| Formula | Space group | Case | Functional | Coefficient of the T-linear term in the electronic heat capacity [mJ/(mol K²)] |
|---|---|---|---|---|
| NiGe4 | P3121 | -1% biaxial strain in the (0001) plane | PBEsol+DMFT | 3.900 |
| tetragonal Co₈Pt | I4/mmm | fixed Co₈Ni cell | PBEsol+DMFT | 104.04 |